Simulation summary

[r2SCAN+rVV10] amorphous Al80Hf20 oxynitride with 50% N (remark: a learned potential made the glass): harmonic heat capacity (500 K) = 0.626 J/(g K), harmonic heat capacity (600 K) = 0.658 J/(g K)